{"compound": "bixbyite In2O3", "space_group": "Ia-3", "system": "Mg on In's site next to Ti on In's site", "method": "r²SCAN", "transition level ε(+1/0) measured from the VBM [eV]": -0.05}
{"compound": "monoclinic HfO2", "space_group": "P21/c", "system": "Sc on Hf's site next to Y on Hf's site", "method": "PBE0", "remark": "the host may rearrange around Sc_Hf–Y_Hf(+2); the host may rearrange around Sc_Hf–Y_Hf(+1)", "transition level ε(+2/+1) measured from the VBM [eV]": 0.54}
{"compound": "orthorhombic perovskite CaZrO3", "system": "chlorine on the oxygen site (Cl_O), Wyckoff site 4c, atomic coordinates 0.46, 0.25, 0.61", "method": "HSE", "remark": "further charges may be stable", "transition level ε(+1/0) measured from the VBM [eV]": 5.66, "donor ionization energy (+1/0) [eV]": 0.00}
{"compound": "Cd2GeSiAs4", "space_group": "I-4", "system": "Al on Ge's site", "method": "HSE", "acceptor ionization energy (0/−1) [eV]": 0.02, "transition level ε(0/−1) measured down from the CBM [eV]": 0.99}
{"compound": "CuGa2AsSe2", "space_group": "I-4m2", "system": "copper-on-gallium antisite (Cu_Ga)", "method": "r2SCAN with HSE06 band edges", "remark": "further charges may be stable", "acceptor ionization energy (0/−1) [eV]": 0.06, "transition level ε(0/−1) measured down from the CBM [eV]": 0.82, "transition level ε(−1/−2) measured from the VBM [eV]": 0.45, "transition level ε(−1/−2) measured down from the CBM [eV]": 0.44}
{"compound": "B-type Sc2O3", "system": "missing scandium atom (v_Sc), site multiplicity 4, Wyckoff letter i, coordinates 0.19, 0, 0.14", "method": "HSE", "remark": "further charges may be stable", "transition level ε(+3/+1) measured from the VBM [eV]": 0.91, "transition level ε(+3/+1) measured down from the CBM [eV]": 4.31, "transition level ε(+1/−3) measured from the VBM [eV]": 1.28, "transition level ε(+1/−3) measured down from the CBM [eV]": 3.95}
{"compound": "Ca4Nb2O9", "space_group": "P21/c", "system": "niobium interstitial (Nb_i)", "method": "DD-RSH-CAM", "transition level ε(+5/+4) measured from the VBM [eV]": 4.24, "transition level ε(+5/+4) measured down from the CBM [eV]": 2.01, "transition level ε(+4/+3) measured from the VBM [eV]": 4.39, "transition level ε(+4/+3) measured down from the CBM [eV]": 1.86, "transition level ε(+3/+2) measured from the VBM [eV]": 4.94, "transition level ε(+3/+2) measured down from the CBM [eV]": 1.31}
{"compound": "h-BN", "space_group": "P63/mmc", "system": "complex of carbon on the boron site and beryllium on the boron site (C_B–Be_B)", "method": "r²SCAN", "acceptor ionization energy (0/−1) [eV]": 4.25}
{"compound": "anhydrite (CaSO4)", "space_group": "Cmcm", "system": "chlorine on the oxygen site (Cl_O), at (x, y, z) = (0.17, 0.51, 0.25), Wyckoff 8g", "method": "r2SCAN with HSE06 band edges", "acceptor ionization energy (0/−1) [eV]": 3.93, "transition level ε(0/−1) measured down from the CBM [eV]": 4.17}
{"compound": "KDyS2", "space_group": "R-3m", "system": "phosphorus on the sulfur site (P_S)", "method": "HSE", "remark": "further charges may be stable; 4f levels left out", "transition level ε(+3/+1) measured from the VBM [eV]": 0.61, "transition level ε(+3/+1) measured down from the CBM [eV]": 2.61, "transition level ε(+1/0) measured from the VBM [eV]": 0.99, "donor ionization energy (+1/0) [eV]": 2.22, "acceptor ionization energy (0/−1) [eV]": 1.30, "transition level ε(0/−1) measured down from the CBM [eV]": 1.92}
{"compound": "Y3AlO6", "space_group": "Cmc21", "system": "missing yttrium atom (v_Y), site multiplicity 8, Wyckoff letter b, coordinates 0.19, 0.39, 0.04", "method": "HSE", "transition level ε(+2/+1) measured from the VBM [eV]": 0.04, "transition level ε(+2/+1) measured down from the CBM [eV]": 6.04, "transition level ε(+1/0) measured from the VBM [eV]": 1.25, "donor ionization energy (+1/0) [eV]": 4.82, "acceptor ionization energy (0/−1) [eV]": 1.51, "transition level ε(0/−1) measured down from the CBM [eV]": 4.56}
{"compound": "Sr2Zn2O2SeS", "space_group": "P3m1", "system": "missing strontium atom (v_Sr), on the 1b lattice site, (x, y, z) = (1/3, 2/3, 0.49)", "method": "r2SCAN with HSE06 band edges", "transition level ε(−1/−2) measured from the VBM [eV]": 1.07, "transition level ε(−1/−2) measured down from the CBM [eV]": 2.03}
{"compound": "ferroelectric LiTaO3", "system": "molybdenum on the lithium site (Mo_Li)", "method": "HSE", "remark": "further charges may be stable", "transition level ε(+5/+4) measured from the VBM [eV]": 2.31, "transition level ε(+5/+4) measured down from the CBM [eV]": 3.10, "transition level ε(+4/+3) measured from the VBM [eV]": 2.70, "transition level ε(+4/+3) measured down from the CBM [eV]": 2.71, "transition level ε(+3/+2) measured from the VBM [eV]": 3.07, "transition level ε(+3/+2) measured down from the CBM [eV]": 2.34}
{"compound": "rocksalt BaS", "system": "phosphorus on the sulfur site (P_S)", "method": "DD-RSH-CAM", "remark": "further charges may be stable", "transition level ε(+3/0) measured from the VBM [eV]": 1.42, "transition level ε(+3/0) measured down from the CBM [eV]": 2.47, "acceptor ionization energy (0/−1) [eV]": 2.22, "transition level ε(0/−1) measured down from the CBM [eV]": 1.66}
{"compound": "WSeS", "space_group": "P-6m2", "system": "interstitial hydrogen (H_i)", "method": "HSE", "transition level ε(+1/0) measured from the VBM [eV]": 1.12, "donor ionization energy (+1/0) [eV]": 0.05}
{"compound": "amorphous SiO2", "system": "F on O's site, mean over sites", "method": "HSE", "remark": "this method failed its lab check; a learned potential made the glass; HSE06 spreads holes too much in silica", "transition level ε(+1/0) measured from the VBM [eV]": 4.73, "donor ionization energy (+1/0) [eV]": 2.76, "acceptor ionization energy (0/−1) [eV]": 5.06, "transition level ε(0/−1) measured down from the CBM [eV]": 2.43, "transition level ε(+1/−1) measured from the VBM [eV]": 4.89, "transition level ε(+1/−1) measured down from the CBM [eV]": 2.60}
{"compound": "VO(PO4)", "space_group": "P4/n", "system": "Ti on V's site", "method": "r2SCAN+rVV10 with HSE06 band edges", "remark": "further charges may be stable", "acceptor ionization energy (0/−1) [eV]": 0.93, "transition level ε(0/−1) measured down from the CBM [eV]": 2.17}
{"compound": "AgMg2InS4", "space_group": "I-42m", "system": "missing magnesium atom (v_Mg)", "method": "HSE", "remark": "further charges may be stable", "transition level ε(−1/−2) measured from the VBM [eV]": 1.21, "transition level ε(−1/−2) measured down from the CBM [eV]": 1.60}
{"compound": "wurtz-stannite Ag2CdGeS4", "system": "missing sulfur atom (v_S), site multiplicity 4, Wyckoff letter b, coordinates 0.23, 0.83, 0.88", "method": "r2SCAN with HSE06 band edges", "remark": "further charges may be stable", "transition level ε(+2/0) measured from the VBM [eV]": 0.55, "transition level ε(+2/0) measured down from the CBM [eV]": 1.21}
{"compound": "cubic diamond (C)", "system": "complex of a substitutional nitrogen dopant and a substitutional aluminum dopant (N_C–Al_C)", "method": "HSE", "transition level ε(+1/0) measured from the VBM [eV]": 0.03, "donor ionization energy (+1/0) [eV]": 5.27, "acceptor ionization energy (0/−1) [eV]": 4.70, "transition level ε(0/−1) measured down from the CBM [eV]": 0.61, "transition level ε(−1/−2) measured from the VBM [eV]": 5.16, "transition level ε(−1/−2) measured down from the CBM [eV]": 0.15}
{"compound": "beta-Ga2O3", "space_group": "C2/m", "system": "zinc on the gallium site (Zn_Ga), site multiplicity 4, Wyckoff letter i, coordinates 0.09, 0, 0.29", "method": "HSE", "remark": "further charges may be stable", "acceptor ionization energy (0/−1) [eV]": 0.99, "transition level ε(0/−1) measured down from the CBM [eV]": 3.22, "observed": "Ga2O3 (β, C2/m): defect level above the valence band = 0.79 eV (film, for Zn, deep acceptor, Zn on Ga site, Mg-Zn co-doped, optical absorption)"}
{"compound": "K5AgO2S", "space_group": "P4/mmm", "system": "missing oxygen atom (v_O)", "method": "HSE", "remark": "further charges may be stable", "transition level ε(+1/0) measured from the VBM [eV]": 1.34, "donor ionization energy (+1/0) [eV]": 1.59}
{"compound": "BaSrO2", "space_group": "R-3m", "system": "potassium on the barium site (K_Ba)", "method": "r2SCAN with HSE06 band edges", "remark": "further charges may be stable", "acceptor ionization energy (0/−1) [eV]": 0.66, "transition level ε(0/−1) measured down from the CBM [eV]": 3.34}
{"compound": "Ca2Ge7O16", "space_group": "P-4b2", "system": "nitrogen on the oxygen site (N_O), site multiplicity 8, Wyckoff letter i, coordinates 0.07, 0.86, 0.34", "method": "r2SCAN with HSE06 band edges", "acceptor ionization energy (0/−1) [eV]": 2.61, "transition level ε(0/−1) measured down from the CBM [eV]": 2.44}
{"compound": "Ag3AuSeS", "space_group": "I213", "system": "strontium on the silver site (Sr_Ag), site multiplicity 12, Wyckoff letter b, coordinates 0.86, 0, 0.25", "method": "HSE", "transition level ε(+1/0) measured from the VBM [eV]": 1.00, "donor ionization energy (+1/0) [eV]": 0.00}
{"compound": "YSc5N6", "space_group": "C2/m", "system": "interstitial Sc", "method": "r2SCAN with HSE06 band edges", "remark": "further charges may be stable", "transition level ε(+3/+2) measured from the VBM [eV]": 0.95, "transition level ε(+3/+2) measured down from the CBM [eV]": 0.01, "transition level ε(+2/+1) measured from the VBM [eV]": 0.95, "transition level ε(+2/+1) measured down from the CBM [eV]": 0.00, "transition level ε(+1/0) measured from the VBM [eV]": 0.95, "donor ionization energy (+1/0) [eV]": 0.00}
{"compound": "TiGeO4", "space_group": "P21/c", "system": "Pm on Ti's site", "method": "HSE", "remark": "further charges may be stable; 4f levels left out", "acceptor ionization energy (0/−1) [eV]": 0.38, "transition level ε(0/−1) measured down from the CBM [eV]": 2.84}
{"compound": "β-Si3N4", "system": "selenium on the nitrogen site (Se_N), on the 2c lattice site with fractional coordinates 1/3, 2/3, 0.25", "method": "r2SCAN with HSE06 band edges", "remark": "further charges may be stable", "transition level ε(+1/−1) measured from the VBM [eV]": 3.79, "transition level ε(+1/−1) measured down from the CBM [eV]": 1.98}
{"compound": "AgMgAsO4", "space_group": "I-4", "system": "silver-on-magnesium antisite (Ag_Mg)", "method": "DD-RSH-CAM", "remark": "further charges may be stable", "acceptor ionization energy (0/−1) [eV]": 3.13, "transition level ε(0/−1) measured down from the CBM [eV]": 3.04}
{"compound": "1T-SnS2", "system": "sulfur-on-tin antisite (S_Sn)", "method": "r2SCAN+rVV10 with HSE06 band edges", "remark": "further charges may be stable", "transition level ε(+1/0) measured from the VBM [eV]": 0.30, "donor ionization energy (+1/0) [eV]": 2.02}
{"compound": "amorphous La2O3", "system": "Pt on La's site, mean over sites", "method": "r²SCAN", "remark": "the same calculation in HSE06 failed its lab check; a learned potential made the glass", "transition level ε(+1/0) measured from the VBM [eV]": 1.06, "acceptor ionization energy (0/−1) [eV]": 1.04, "transition level ε(−1/−2) measured from the VBM [eV]": 2.28, "transition level ε(−2/−3) measured from the VBM [eV]": 1.57, "transition level ε(+1/−1) measured from the VBM [eV]": 1.05, "transition level ε(−1/−3) measured from the VBM [eV]": 1.93}
{"compound": "AgCuInGaTe4", "space_group": "I-4", "system": "tin on the indium site (Sn_In)", "method": "HSE", "transition level ε(+1/0) measured from the VBM [eV]": 0.74, "donor ionization energy (+1/0) [eV]": 0.36, "acceptor ionization energy (0/−1) [eV]": 1.04, "transition level ε(0/−1) measured down from the CBM [eV]": 0.07}